Ga5PAs4 (R3m) / r2SCAN meta-GGA / conventional cell volume (hexagonal axes) 666.9 Å³ / number of atoms in the cell 30 / volume per atom 22.23 Å³
TlIBr₃ (P1̄, triclinic) / r2SCAN+rVV10 / volume of the conventional unit cell 336.9 Å³ / number of atoms in the cell 10
MgLaAgSi₂ (I4̄m2, tetragonal) / r2SCAN meta-GGA / unit cell volume 203.7 Å³ / number of formula units Z 2
NaHgBi (F-43m) / r2SCAN+rVV10 / unit cell volume 353.0 Å³ / number of atoms in the cell 12
Fe5Co3Pd2 (P4/mmm) / PET-OMat-S (machine-learned potential) / cell volume V 124.4 Å³ / number of atoms in the cell 10
rock-salt barium oxide (Fm3̄m, cubic) / rigid-ion Morse (force field) / unit cell volume (8 atoms) 166.5 Å³
Nb₄TiMo₃ (P4/mmm, tetragonal) / AM05 / conventional cell volume 130.9 Å³ / number of formula units Z 1
HfZrTi₂O₈ (Pm, monoclinic) / DFT (PBE) / unit cell volume 227.9 Å³ / number of formula units Z 1
ScPb₃S₄ (Pm3̄m, cubic) / DFT-LDA / unit cell volume 184.7 Å³ / number of formula units Z 1
Li₂Sc₂Ti₃RuO₁₂ (P1, triclinic) / SevenNet-l3i5 (machine-learned potential) / volume of the conventional unit cell (Z = 1) 209.8 Å³
Y₉AlGe₃S₂₁ (R3, rhombohedral) / r2SCAN meta-GGA / unit-cell volume (hexagonal axes) 4362 Å³ / number of formula units Z 6
ScCo₂ (Fd3̄m, cubic) / r2SCAN+rVV10 / volume of the unit cell 324.5 Å³ / number of atoms in the cell 24
In₂Ga₃As₂P₃ (Imm2, orthorhombic) / r2SCAN meta-GGA / cell volume V 466.3 Å³ / number of formula units Z 2 / volume per atom 23.31 Å³
SnTaS₄ (P3m1, trigonal) / r2SCAN meta-GGA / cell volume V (Z = 1) 134.9 Å³ / volume per atom 22.49 Å³
Hg2ZnTe3 (P3m1) / Stillinger-Weber (force field) / cell volume 190.6 Å³ / number of formula units Z 1
Ba2FeO4 (P21/c) / r2SCAN meta-GGA / unit cell volume (28 atoms) 472.9 Å³
GdPd2Ga (Pnma) / r2SCAN meta-GGA / unit cell volume (Z = 4) 295.7 Å³
TiSn₂PtSe₈ (P2/m, monoclinic) / vdW-DF2 / unit-cell volume (12 atoms) 329.9 Å³
Ca₂GeSiN₄ (I4̄, tetragonal) / DFT (PBEsol) / cell volume 198.8 Å³ / number of formula units Z 2 / volume per atom 12.43 Å³
Zn₅S₄Se (I4̄m2, tetragonal) / Stillinger-Weber (force field) / unit-cell volume 408.8 Å³ / number of formula units Z 2
NaLi₂Ge (Fm3̄m, cubic) / r2SCAN meta-GGA / unit-cell volume 281.0 Å³ / number of atoms in the cell 16 / volume per atom 17.56 Å³
Ba₈Cu₄(BO₄)(AsO₄)₆(ClO₄) (Pm, monoclinic) / r2SCAN+U / volume of the conventional unit cell 882.4 Å³ / number of atoms in the cell 52 / volume per atom 16.97 Å³
Au₂ZnGeS₄ (I4̄2m, tetragonal) / vdW-DF-cx / cell volume (Z = 2) 344.7 Å³
Mg₃Bi (Pm3̄m, cubic) / DFT (PBEsol) / volume of the unit cell 95.13 Å³ / number of atoms in the cell 4 / volume per atom 23.78 Å³
YCu₄Al₂ (I4/mmm, tetragonal) / r2SCAN meta-GGA / unit cell volume 206.2 Å³ / number of formula units Z 2 / volume per atom 14.73 Å³
Y₂CuAs₂ (P6₃/mmc, hexagonal) / r2SCAN meta-GGA / unit cell volume 209.9 Å³ / number of atoms in the cell 10
Ge₂Bi₂Te₅ (Cm, monoclinic) / SevenNet-l3i5 (machine-learned potential) / volume of the conventional unit cell (18 atoms) 605.7 Å³
PtFe₅ (P3̄m1, trigonal) / DFT (PBEsol) / unit cell volume (6 atoms) 73.51 Å³
Y₂SiBr (R3̄m, rhombohedral) / r2SCAN meta-GGA / cell volume V (hexagonal axes) 315.4 Å³ / number of atoms in the cell 12
NaPtCd₂ (Fm3̄m, cubic) / r2SCAN meta-GGA / unit cell volume (16 atoms) 298.1 Å³ / volume per atom 18.63 Å³
BaBi₂F₁₂ (P1̄, triclinic) / SevenNet-l3i5+D3(BJ) (machine-learned potential) / volume of the conventional unit cell (15 atoms) 238.1 Å³
Sr₂Fe₂O₅ (Pbam, orthorhombic) / r2SCAN meta-GGA / volume of the conventional unit cell 230.9 Å³ / number of formula units Z 2